DFT results

Formula	Symmetry	Case	Functional	Remark	Result	measured
PtMg3Sr	#11	-	r²SCAN	-	unscreened Drude ħω_p 4.24 eV; lowest principal unscreened plasma frequency 3.70 eV; first (lowest) plasmon energy 8.73 eV; quasi-static Q_LSPR (−ε_1/ε_2) at 633 nm 1.0; solar absorptance at zero transmittance 27 %; daylight transmission at 10 nm thickness 37 %	-
zircon-type ScVO4	I41/amd	(100) surface	r²SCAN	-	VBM depth below vacuum 7.88 eV	-
Mg7La4Ge6	#12	-	r²SCAN	-	density of states at the Fermi level 0.29 per eV per atom	-
ZB GaAs	-	r2SCAN-optimized structure	G0W0@r2SCAN	-	theoretical band gap 1.51 eV	band gap 1.4 eV (300 K)
NbTa2In2Se6	#155	-	r²SCAN	-	modulus of elasticity in shear 23.5 GPa; Young's modulus E 54.9 GPa; negative ratio of transverse to axial strain 0.17; D_calc 7.08 g/cm³; modulus of hydrostatic compression 16.5 GPa; Ranganathan–Ostoja-Starzewski anisotropy index 4.5	-
Ba4Au3	R-3m	(0001) surface, 9.1 Å film	r²SCAN	-	E_surf 0.34 J/m2	-
amorphous Zr42Ta34La24 oxide	-	-	r2SCAN+rVV10	a learned potential made the glass	material density 6.672 g/cm³; elastic modulus 108.512 GPa; mean number of nearest neighbours around a cation 6.530; average bond length 2.198 Å; ΔE_form -3.493 eV per atom	-
Al20V2Er	#227	-	r²SCAN	-	number of electrons in occupied 5d states per Er atom 2.5; band center ε_5d − E_F of occupied Er states -3.15 eV; number of electrons in occupied 3d states per V atom 4.3; band center ε_3d − E_F of occupied V states -2.14 eV; number of electrons in occupied 3p states per Al atom 2.1; band center ε_3p − E_F of occupied Al states -4.37 eV	-
Cu3Ba2S5	#65	under biaxial strain of +3% in the (001) plane	PET-MAD-S 1.6 (machine-learned potential)	-	energy relative to the unstrained structure 19.88 meV/atom; average in-plane stress (tensile positive) 4.100 GPa	-
Sm2Zr3O9	P-1	-	r²SCAN	-	ε(0) 32.5	-
Al2Ru3Ce5	#146	-	r²SCAN	-	net magnetization 0.45 Bohr magnetons per atom	-
Sr6TeSe2S3	#12	-	r2SCAN+rVV10	-	atomic volume 29.8 Å³/atom	-